First-principles data

Ba<sub>2</sub>GeP<sub>2</sub> (No. 14), Ge-site vacancy (V<sub>Ge</sub>), in the growth limit that most favours this defect / r2SCAN+rVV10 with HSE06 band edges / formation energy with Fermi level at valence band top (charge -4): 5.43 eV
MgZnTeSe (No. 160), Se-site vacancy (V<sub>Se</sub>) / HSE06 hybrid DFT / transition level above valence band (+2/0): 0.86 eV / transition level below conduction band (+2/0): 1.68 eV / transition level above valence band (0/-1): 2.31 eV / transition level below conduction band (0/-1): 0.22 eV
Ti<sub>4</sub>ZnSiN<sub>2</sub> (No. 187) / r2SCAN meta-GGA / interband ε2 (0.5 eV): 64 / interband ε2 (0.75 eV): 60 / interband ε2 (1 eV): 45 / interband ε2 (1.25 eV): 31 / interband ε2 (1.5 eV): 25 / interband ε2 (2 eV): 17
R-3m MgAl2Se4(0001) on R-3m Bi2Te2Se(0001) / r2SCAN+rVV10 / work of separation: 0.21 J/m² / shortest distance across: 3.75 Å / interface dipole: -0.09 eV
intermetallic La<sub>6</sub>AuGa (No. 12), Zn on the Au site (Zn<sub>Au</sub>), 1 out of 4 / mBEEF (remark: doubtful: it includes the strain energy of another functional's geometry) / substitution energy: 1.07 eV
Mn<sub>2</sub>TeO<sub>6</sub> (No. 136) / HSE06 hybrid DFT / calculated least direct gap: 2.37 eV
rock-salt ScBi (Fm-3m) / r2SCAN + SOC (remark: The undoped crystal's own electrons and holes change the coefficient by 10 μV/K or more up to 10²¹ per cm³ at 300 K, up to 10²¹ at 600 K and up to 10²¹ at 900 K, and the second set's often at heavier doping and lower temperature too. Those values, of which some even have their sign reversed, hang on the overlap, and on giving electrons and holes the same relaxation time. r2SCAN can close a real gap. HSE06 gives these bands no gap) / undoped Seebeck coefficient (300 K): -6 μV/K / undoped Seebeck coefficient (600 K): -11 μV/K / undoped Seebeck coefficient (900 K): -16 μV/K
MgFe3Cr8O16 (P-4m2) / r2SCAN+U / elastic constant (C11): 296 GPa / elastic constant (C12): 113 GPa / elastic constant (C13): 157 GPa / elastic constant (C33): 281 GPa / elastic constant (C44): 90.7 GPa / elastic constant (C66): 39.7 GPa
intermetallic ScRhAu<sub>2</sub> (No. 139) / r2SCAN meta-GGA / elastic constant (C11): 227 GPa / elastic constant (C12): 149 GPa / elastic constant (C13): 127 GPa / elastic constant (C33): 217 GPa / elastic constant (C44): 81.0 GPa / elastic constant (C66): 94.5 GPa
intermetallic Sc<sub>2</sub>RhPt (No. 123) / r2SCAN meta-GGA / plasma frequency: 6.35 eV / rms Fermi velocity: 7.50 ×10⁵ m/s / resistivity times mean free path: 9.52 ×10⁻¹⁶ Ω m² / lowest plasma frequency: 5.62 eV / highest plasma frequency: 6.68 eV / resistivity times mean free path along best axis: 8.59 ×10⁻¹⁶ Ω m²
BiInO3 (Pna21), F on O's site, site 4a at 0.17 0.16 0.23, in the growth that favours it most / r2SCAN with HSE06 band edges / formation energy with Fermi level in mid gap: 0.33 eV
LiO2 (Pbca) / r2SCAN meta-GGA / bulk over shear modulus: 1.93 / longitudinal sound speed: 5.75 km/s / transverse sound speed: 3.18 km/s / mean sound speed: 3.55 km/s / Debye temperature: 498 K / minimum lattice thermal conductivity: 1.5 W/(m K)